Calculated properties

r²SCAN+rVV10 gives HAsTeO5 [P2_1/c] a stiffness matrix element C11 of 70.9 GPa, a stiffness matrix element C12 of 22.5 GPa, a stiffness matrix element C13 of 33.7 GPa, a stiffness matrix element C22 of 84.2 GPa, a stiffness matrix element C23 of 16.6 GPa and a stiffness matrix element C33 of 61.9 GPa.
hybrid DFT (HSE06) predicts that Pd3PtSe8 [R-3m] has a computed energy gap of 0.0 eV.
DFT-LDA gives RhAsSe [P2_13] a lowest zone-centre optic mode frequency (negative when imaginary) of 125.0 cm⁻¹, an orientationally averaged electronic relative permittivity ε_r,∞ of 20.79, a directionally averaged long-wavelength refractive index of 4.560 and a linear birefringence (e-ray index minus o-ray index) of 0.000.
DFT (r2SCAN) gives Sr2LaSbO6 [P21/c] an energy above the convex hull of 0.0 meV/atom, a cohesive energy of 5.56 eV atom⁻¹, a crystal density of 5.85 g/cm3 and a DFT+SOC formation energy of -2.848 eV atom⁻¹. When Sr2LaSbO6 (cubic, Fm-3m) is measured, the density is 5.91 g/cm³.
DFT (r2SCAN) gives RbNaTiF6 [P312] an energy above the convex hull of 21 meV/atom, a cohesive energy of 4.79 eV atom⁻¹ and a crystal density of 2.80 g/cm3.
DFT (r2SCAN) predicts that Cu2HgSiSeS3 [Cm] has a stiffness matrix element C44 of 38.2 GPa, a stiffness matrix element C55 of 37.4 GPa, a stiffness matrix element C66 of 18.6 GPa, a stiffness matrix element C15 of -1.3 GPa, a stiffness matrix element C25 of -0.1 GPa and a stiffness matrix element C35 of -0.8 GPa.
DFT (r2SCAN) gives sigma-phase Nb2Al a first moment of the normalized niobium partial phonon density of states of 166 cm⁻¹ and a first moment of the normalized aluminum partial phonon density of states of 297 cm⁻¹.
r²SCAN with spin–orbit coupling gives holes in Rb2Si4O9 [P63/m] a 300 K Seebeck coefficient when doped to 1e+18 carriers per cubic centimeter of 701 μV K⁻¹, a 300 K Seebeck coefficient when doped to 1e+19 carriers per cubic centimeter of 503 μV K⁻¹, a 300 K Seebeck coefficient when doped to 1e+20 carriers per cubic centimeter of 306 μV K⁻¹ and a 300 K Seebeck coefficient when doped to 1e+21 carriers per cubic centimeter of 125 μV K⁻¹.